formula, case, functional, heat of solution of W [eV], heat of solution of W at saturation [eV], change of volume by one atom of W [Å³]
WC-type RuB, dilute W impurity, r²SCAN, 0.84, 1.24, 2.8